[r²SCAN+U+rVV10] Hg3TiS2F6 (space group P-3m1, No. 164), (01-11) surface: surface ionization energy = 7.0 eV
[DFT-r2SCAN] Y3ZnIn2 (space group P-3m1, No. 164): shear modulus = 31.7 GPa, Young's modulus = 81.5 GPa, Poisson ratio = 0.29, density = 6.15 g/cm³, hydrostatic bulk modulus = 64.0 GPa, universal anisotropy index = 2.4
[DFT-r2SCAN] K3Cu2PdF9 (space group P4/mmm, No. 123): electron mass (in the ab plane) = 2.2 m_e, electron mass (along c) = 21 m_e
[DFT-r2SCAN] VRuAg2 (space group P4/nmm, No. 129): shear modulus = 58.4 GPa, Young's modulus = 154 GPa, Poisson ratio = 0.32, density = 9.89 g/cm³, hydrostatic bulk modulus = 140 GPa, universal anisotropy index = 0.53
[r²SCAN+U+rVV10] CsMoH2Br8 (space group P-1): quadrupole coupling size (Mo) = 5.02 MHz, highest NQR line (Mo) = 1.34 MHz, field gradient Vzz (H) = 1.53 ×10²¹ V/m², field gradient's asymmetry (H) = 0.01, quadrupole coupling size (H) = 0.106 MHz, highest NQR line (H) = 0.080 MHz
[BLYP] Y3NiZn2Al3 (space group P-62m), (10-10) surface, 12.0 Å film: work function = 2.1 eV
[DFT-r2SCAN] Co2Sn3 (space group R-3c, No. 167): magnetic moment = 0.3 μB/atom
[DFT-r2SCAN] CuHf4S8 (space group F-43m): field gradient Vzz (Cu) = 0.00 ×10²¹ V/m², field gradient Vzz (Hf) = 2.87 ×10²¹ V/m², field gradient's asymmetry (Hf) = 0.00, quadrupole coupling size (Hf) = 234 MHz, highest NQR line (Hf) = 50.1 MHz
[DFT-r2SCAN] BaP8 (space group P-1, No. 2): energy above hull = 3 meV/atom, cohesive energy = 3.64 eV/atom, density = 3.15 g/cm³
[DFT-HSE06] AlAs (aluminum arsenide), O–H defect pair (O_As–H_i): binding energy (positive if they attract) (O_As(+1) + H_i(+1) → O_As–H_i(+2)) = 0.19 eV, binding energy (positive if they attract) (O_As(+1) + H_i(-1) → O_As–H_i(0)) = 1.84 eV
[r²SCAN+rVV10 with HSE06 band edges] monoclinic hafnium oxide (111)/silver zinc tin sulfide (110): valence offset (film less substrate) = -2.06 eV, conduction offset (film less substrate) = 2.28 eV
[DFT-r2SCAN] ordered Ga0.5Al0.5 (space group I4_1/amd, No. 141): interband ε2 (0.5 eV) = 143, interband ε2 (0.75 eV) = 80, interband ε2 (1 eV) = 59, interband ε2 (1.25 eV) = 29, interband ε2 (1.5 eV) = 39, interband ε2 (2 eV) = 22